DFT results

The (10-1) surface of Sm2GaGe (P21/m) was studied in RPBE (remark: on (10−1), with the saddle 0.76 eV below the gas), where its barrier to splitting gaseous CO2 in RPBE equals 0.00 eV.